Calculated properties

rMS-RPBEl run on Bi2O2Te (I4/mmm) finished: cell volume (10 atoms) = 205.3 Å³
r²SCAN run on high-temperature CuCN finished: volume of the unit cell (hexagonal axes) = 146.4 Å³, number of formula units Z = 3
r²SCAN run on hexagonal La2O2S (P-3m1) finished: cell volume (5 atoms) = 99.20 Å³
PET-MAD-S 1.6 (machine-learned potential) run on Zn2SSe (Pmc21) finished: volume of the conventional unit cell = 169.2 Å³, number of formula units Z = 2
r2SCAN+SOC run on Cd3Ir4Si (I4/mmm) finished: volume of the unit cell = 249.3 Å³, number of formula units Z = 2
r2SCAN+rVV10 run on ScSBr (Pmmn) finished: volume of the unit cell (Z = 2) = 151.9 Å³
rev-vdW-DF2 run on ordered W0.5Mo0.5Te2 (P-3m1) finished: cell volume = 304.9 Å³, number of atoms in the cell = 12, volume per atom = 25.41 Å³
r²SCAN run on Ag8Rh (I4/mmm) finished: unit cell volume (Z = 2) = 302.7 Å³
r²SCAN run on Mg2AlO2(BO3) (Pbam) finished: volume of the unit cell (Z = 4) = 321.8 Å³
r²SCAN run on Li5VO4F (Cm) finished: volume of the unit cell = 198.4 Å³, number of formula units Z = 2
r2SCAN+rVV10 run on Cd2SbN3 (Cmc21) finished: cell volume = 374.4 Å³, number of atoms in the cell = 24
optB88-vdW run on TiSiO4 (P2) finished: volume of the unit cell (18 atoms) = 276.1 Å³